With DFT-PBEsol, we obtain for Ni2La2Br [#40] a volume of the conventional unit cell of 472.8 Å³, a number of formula units Z of 4 and a volume per atom of 23.64 Å³.
With r²SCAN+rVV10, we obtain for OsAgNa2Cl8 [#10] a volume of the conventional unit cell of 290.8 Å³ and a number of atoms in the cell of 12.
Calculations on Ti2W7 [P-3m1] with optPBE-vdW yield a volume of the conventional unit cell (Z = 1) of 145.0 Å³ and a volume per atom of 16.11 Å³.
With DFT-PBE, we obtain for SnSi4C5 [#8] a volume of the conventional unit cell of 230.0 Å³ and a number of formula units Z of 2.
Calculations on InSc2Al3N6 [Amm2] with DFT-r2SCAN yield a volume of the conventional unit cell of 245.2 Å³ and a number of atoms in the cell of 24.
With PET-OMat-S (machine-learned potential), we obtain for A15 V3Ga [Pm-3n] a volume of the conventional unit cell (Z = 2) of 109.7 Å³ and a volume per atom of 13.71 Å³.
Calculations on PtSrSb [#187] with PET-MAD-S 1.6 (machine-learned potential) yield a volume of the conventional unit cell of 80.77 Å³ and a number of atoms in the cell of 3.
Calculations on ordered Hf0.25Zr0.25Ti0.5O2 [#25] with MACE-MPA-0+D3(BJ) (machine-learned potential) yield a volume of the conventional unit cell (12 atoms) of 127.5 Å³.
With MACE-MPA-0 (machine-learned potential), we obtain for SnZnTe2 [R-3m] a volume of the conventional unit cell (hexagonal axes) of 336.1 Å³ and a number of atoms in the cell of 12.
Calculations on Re5WHf2Y [#20] with DFT-r2SCAN yield a volume of the conventional unit cell (Z = 8) of 1281 Å³ and a volume per atom of 17.79 Å³.
With SCAN, we obtain for MnBi2Te4 [#166] a volume of the conventional unit cell (hexagonal axes) of 674.7 Å³ and a number of atoms in the cell of 21.
Calculations on GaZnAgCu [#99] with DFT-r2SCAN yield a volume of the conventional unit cell (4 atoms) of 58.12 Å³ and a volume per atom of 14.53 Å³.
With DFT-r2SCAN, we obtain for AlOF [Pmn21] a volume of the conventional unit cell of 56.10 Å³ and a number of formula units Z of 2.
Calculations on zinc-blende HgO with optB86b-vdW yield a volume of the conventional unit cell (Z = 4) of 144.0 Å³.
With DFT-r2SCAN, we obtain for SnBaAs2 [#15] a volume of the conventional unit cell of 2045 Å³ and a number of formula units Z of 16.
Calculations on In18As15S4 [#146] with r²SCAN+rVV10 yield a volume of the conventional unit cell (hexagonal axes, 111 atoms) of 3140 Å³ and a volume per atom of 28.29 Å³.
Calculations on BaPd2CSe [P4mm] with DFT-PBEsol yield a volume of the conventional unit cell (Z = 1) of 94.41 Å³.
Calculations on SrZrO3 [Pnma] with MACE-MPA-0 (machine-learned potential) yield a volume of the conventional unit cell of 287.3 Å³ and a number of formula units Z of 4.
Calculations on Ga2Ir3Ta2HfLi3Si [#44] with DFT-HSE06 yield a volume of the conventional unit cell of 343.9 Å³ and a number of formula units Z of 2.
With DFT-PBEsol, we obtain for Cu2NiAg [#99] a volume of the conventional unit cell of 49.66 Å³, a number of formula units Z of 1 and a volume per atom of 12.42 Å³.
Calculations on spinel MgY2Te4 with r²SCAN+rVV10 yield a volume of the conventional unit cell (Z = 8) of 1949 Å³.
Calculations on Ca2SrPSb [#99] with DFT-r2SCAN yield a volume of the conventional unit cell (5 atoms) of 175.5 Å³.
With DFT-r2SCAN, we obtain for Ba2PdScO6 [Fm-3m] a volume of the conventional unit cell of 540.0 Å³ and a number of atoms in the cell of 40.
Calculations on CrVO4-type PVO4 [Cmcm] with DFT-PBE (remark: not the ground state) yield a volume of the conventional unit cell (Z = 4) of 266.6 Å³.
With DFT-r2SCAN, we obtain for Fe2TiB4 [#71] a volume of the conventional unit cell of 117.0 Å³ and a number of atoms in the cell of 14.
With DFT-r2SCAN, we obtain for NiGa2ZrN4 [Cm] a volume of the conventional unit cell of 185.8 Å³ and a number of formula units Z of 2.
With DFT-r2SCAN, we obtain for Ni3CuO6 [#146] a volume of the conventional unit cell (hexagonal axes) of 270.6 Å³ and a number of atoms in the cell of 30.
With r²SCAN+rVV10, we obtain for CuCoZr4 [#65] a volume of the conventional unit cell (12 atoms) of 221.5 Å³ and a volume per atom of 18.46 Å³.
Calculations on CSi2 [#44] with non-SCC DFTB (tight binding) (remark: doubtful: it relaxed to a cell whose proportions differ from the given one's by over 8%) yield a volume of the conventional unit cell (12 atoms) of 174.9 Å³ and a volume per atom of 14.57 Å³.
Calculations on BeV2Ta3Si3 [#62] with DFT-r2SCAN yield a volume of the conventional unit cell (Z = 4) of 508.3 Å³ and a volume per atom of 14.12 Å³.
Calculations on PrTlP2Se6 [#14] with r²SCAN+rVV10 yield a volume of the conventional unit cell of 1064 Å³ and a number of atoms in the cell of 40.
Calculations on Ca3InH2 [Cmcm] with DFT-r2SCAN yield a volume of the conventional unit cell (Z = 4) of 547.0 Å³.